Calculated properties

Compound	Symmetry	Method	Result
intermetallic TaGa2	Cmcm, No. 63	r2SCAN meta-GGA	mean Bader charge (Ta) 0.77 e; mean Bader charge (Ga) -0.38 e
Rb2K2OAt2	I4/mmm, No. 139	r²SCAN+rVV10	mean Bader charge (Rb) 0.78 e; mean Bader charge (K) 0.78 e; mean Bader charge (O) -1.52 e; mean Bader charge (At) -0.80 e
La2H4Po	R-3m, No. 166	r2SCAN meta-GGA	mean Bader charge (La) 1.80 e; mean Bader charge (H) -0.64 e; mean Bader charge (Po) -1.03 e
intermetallic LaSn2	Cmmm, No. 65	r2SCAN meta-GGA	mean Bader charge (La) 1.35 e; mean Bader charge (Sn) -0.68 e
CsUBS4	P21/m	r2SCAN meta-GGA	mean Bader charge (Cs) 0.84 e; mean Bader charge (U) 2.15 e; mean Bader charge (B) 1.56 e; mean Bader charge (S) -1.14 e
CsAgPb2Br6 (cesium silver lead bromide)	R3, No. 146	r²SCAN+rVV10	mean Bader charge (Cs) 0.86 e; mean Bader charge (Ag) 0.55 e; mean Bader charge (Pb) 1.20 e; mean Bader charge (Br) -0.63 e
Tl2MnHf2S6	C2/m	r2SCAN meta-GGA	mean Bader charge (Tl) 0.67 e; mean Bader charge (Mn) 1.29 e; mean Bader charge (Hf) 2.26 e; mean Bader charge (S) -1.19 e
MgVP2O7	P21/c, No. 14	r²SCAN+U	mean Bader charge (Mg) 1.78 e; mean Bader charge (V) 1.60 e; mean Bader charge (P) 3.90 e; mean Bader charge (O) -1.60 e
intermetallic ScNiCuIn	F-43m, No. 216	r2SCAN meta-GGA	mean Bader charge (Sc) 1.52 e; mean Bader charge (Ni) -0.84 e; mean Bader charge (Cu) -0.59 e; mean Bader charge (In) -0.09 e
Zr4Cr4Si7 (zirconium chromium silicide)	I4/mmm, No. 139	r2SCAN meta-GGA	mean Bader charge (Zr) 1.43 e; mean Bader charge (Cr) 0.41 e; mean Bader charge (Si) -1.05 e
Sc2CS	P63/mmc, No. 194	r2SCAN meta-GGA	mean Bader charge (Sc) 1.78 e; mean Bader charge (C) -2.17 e; mean Bader charge (S) -1.39 e
KTl2BiI6 (potassium thallium bismuth iodide)	R3, No. 146	r²SCAN+rVV10	mean Bader charge (K) 0.83 e; mean Bader charge (Tl) 0.62 e; mean Bader charge (Bi) 1.23 e; mean Bader charge (I) -0.55 e